First-principles data

formula & space group & method & result \\
\hline
tetragonal Ir₂NiTa & P4/mmm & r²SCAN & Ni-site μ_spin magnitude (incl. SOC) 0.46 μ_B; Ir-site μ_spin magnitude (incl. SOC) 0.19 μ_B; net spin magnetisation including spin-orbit coupling 0.68 μB per formula unit \\
monoclinic Fe₂TlCs₃Cl₈ & C2 & r2SCAN+U+rVV10 & Fe-site μ_spin magnitude (incl. SOC) 3.48 μ_B \\
orthorhombic CuGd₂TlS₄ & Cmcm & r²SCAN & Gd-site μ_spin magnitude (incl. SOC) 6.93 μ_B \\
CoInSn & Fddd & r²SCAN & Co-site μ_spin magnitude (incl. SOC) 0.95 μ_B \\